## Hf2MoAu (P4/mmm)
r2SCAN+SOC results
unit cell volume: 74.53 Å³
number of formula units Z: 1
volume per atom: 18.63 Å³

## MnCoFe2B2 (Fmm2, no. 42)
LDA results
unit cell volume (Z = 4): 198.4 Å³

## YScIr (C2/m)
r2SCAN results
unit cell volume (Z = 4): 271.7 Å³

## NbTaV (P3m1, no. 156)
PET-OMat-S (machine-learned potential) results
unit cell volume: 50.51 Å³
number of atoms in the cell: 3

## Ge
PBEsol results
unit cell volume (8 atoms): 182.5 Å³

## AgBaSeF (P4/nmm, no. 129)
PET-MAD-S 1.6 (machine-learned potential) results
unit cell volume (Z = 2): 180.6 Å³

## Li4MnOCl4 (P3m1)
r2SCAN results
unit cell volume: 318.2 Å³
number of atoms in the cell: 20

## Sn2VS6 (R-3, no. 148)
r2SCAN+D3(BJ) results
unit cell volume (hexagonal axes, 27 atoms): 576.3 Å³

## Pt2CdK2O6 (C2/m, no. 12)
r2SCAN results
unit cell volume: 322.1 Å³
number of formula units Z: 2

## MoWBeZnN4 (P3m1, no. 156)
r2SCAN results
unit cell volume: 77.20 Å³
number of formula units Z: 1

## GaY4Si3 (Cm, no. 8)
LDA results
unit cell volume (Z = 2): 335.4 Å³

## Ti4Bi2O11 (C2/m, no. 12)
CAM-B3LYP results
unit cell volume (34 atoms): 414.1 Å³

## CuAsSe (Pnma)
PBEsol results
unit cell volume (12 atoms): 251.9 Å³

## ThBa6O8 (Fm-3m, no. 225)
r2SCAN results
unit cell volume: 1327 Å³
number of formula units Z: 4

## KIO2F2 (Pca2_1, no. 29)
HSE06 results
unit cell volume (Z = 4): 438.9 Å³
volume per atom: 18.29 Å³

## oP10-CrB4
r2SCAN results
unit cell volume: 72.90 Å³
number of atoms in the cell: 10